{"compound": "Sr2NbN3 (strontium niobium nitride)", "space_group": "C2/c", "method": "DFT-PBEsol", "volume of the conventional unit cell (48 atoms) [Å³]": 828.7}
{"compound": "Cr2VO6 (chromium vanadium oxide)", "space_group": "P42/mnm", "method": "r2SCAN+U+rVV10", "unit-cell volume (Z = 2) [Å³]": 172.1}
{"compound": "ilmenite-type NaBiO3", "method": "hybrid DFT (HSE06)", "cell volume (hexagonal axes) [Å³]": 431.1, "number of atoms in the cell": 30}
{"compound": "ilmenite ZnSnO3", "method": "DFT (r2SCAN)", "conventional cell volume (hexagonal axes, Z = 6) [Å³]": 342.0}
{"compound": "AgCuF6 (silver copper fluoride)", "space_group": "P312", "method": "LDA+U", "remark": "doubtful: a missing or small moment may come from starting with too little spin, or none", "unit cell volume [Å³]": 90.64, "number of atoms in the cell": 8, "volume per atom [Å³]": 11.33}
{"compound": "Mn2FeCoC4 (manganese iron cobalt carbide)", "space_group": "C2", "method": "DFT-PBEsol", "cell volume (16 atoms) [Å³]": 151.6, "volume per atom [Å³]": 9.473}
{"compound": "InAlGa4PAs5", "space_group": "Cm", "method": "WC", "conventional cell volume (24 atoms) [Å³]": 567.4}
{"compound": "K3Nb6SBr17", "space_group": "C2/c", "method": "r2SCAN+rVV10", "unit cell volume [Å³]": 2966, "number of formula units Z": 4}